Calculated properties

Within r2SCAN, the Th-Mn-Ni compound Th2Mn3Ni7 (P-62m) is found to have a formation energy per atom of -0.30 eV/atom.
Y2SiSe (R-3m) was studied in HSE06 (remark: doubtful: it includes the strain energy of another functional's geometry), where its formation energy per atom equals -1.51 eV/atom.
strontium yttrium aluminum sulfide (Sr2YAlS5) (Cmc2_1) was studied in r2SCAN, where its formation energy per atom equals -2.15 eV/atom.
strontium tungsten phosphide (Sr3WP4) (P2_1/c) was studied in r2SCAN, where its formation energy per atom equals -1.02 eV/atom.
La2PtZn4Ga3 (P-4m2) was studied in r2SCAN, where its formation energy per atom equals -0.62 eV/atom.
the Ti-Zn-Al compound TiZn2Al5 (C2/m) was studied in r2SCAN, where its formation energy per atom equals -0.16 eV/atom.
Within r2SCAN, Fe5Pt3 (Cmmm) is found to have a formation energy per atom of -0.24 eV/atom.
hafnium zirconium molybdenum selenide (Hf2ZrMoSe8) (C2/m) was studied in PET-OMat-S (machine-learned potential) (remark: doubtful: it includes the strain energy of another functional's geometry), where its formation energy per atom equals -1.06 eV/atom.